At the DFT-PBEsol level, CaSc2Ni3 [P4/mmm] shows a unit-cell volume of 98.80 Å³ and a number of formula units Z of 1.
According to DFT (r2SCAN), Zr4CN3 [C2/m] has a cell volume of 197.1 Å³ and a number of atoms in the cell of 16.
According to DFT (r2SCAN), Fr2(HF2)F2 [P4/mmm] has a cell volume (Z = 1) of 157.3 Å³.
According to DFT-PBEsol, Sr3MgIn [Cmcm] has a volume of the conventional unit cell of 735.7 Å³ and a number of formula units Z of 4.
According to DFT (r2SCAN), Sb2B3P4As [R3m] has a unit cell volume (hexagonal axes, 30 atoms) of 552.1 Å³.
According to DFT (r2SCAN), Pt4Pd3NiSi8 [Pm] has a unit cell volume of 233.7 Å³ and a number of formula units Z of 1.
At the DFT (r2SCAN) level, CuIn3Sb2Te2 [P-4m2] shows a unit-cell volume of 262.4 Å³ and a number of atoms in the cell of 8.
According to DFT (LDA), LaAgSb2 [P4/nmm] has a cell volume of 199.0 Å³ and a number of atoms in the cell of 8.
According to DFT (r2SCAN), Mg2Zr2Ti [I4/mmm] has a volume of the conventional unit cell (10 atoms) of 217.5 Å³ and a volume per atom of 21.75 Å³.
At the MACE-MPA-0 (machine-learned potential) level, CeNO4 [Cmcm] shows a unit-cell volume of 414.7 Å³ and a number of formula units Z of 4.
According to DFT-PBE, WPt [P4/mmm] has a unit-cell volume of 31.16 Å³ and a number of atoms in the cell of 2.
According to DFT-PBEsol, Cu2As [Fm-3m] has a cell volume (Z = 4) of 178.5 Å³.
At the HSEsol level, YNiSi3 [Cmmm] shows a unit cell volume of 315.8 Å³ and a number of atoms in the cell of 20.
At the DFT (r2SCAN) level, Mn2YNbO6 [Cc] shows a cell volume of 539.2 Å³ and a number of atoms in the cell of 40.
At the r²SCAN+D3(BJ) level, SnGe2O6 [P-31m] shows a unit cell volume (9 atoms) of 90.35 Å³.
According to r²SCAN+SOC, PtRuCuAl3 [Pmm2] has a unit cell volume of 96.75 Å³ and a number of formula units Z of 1.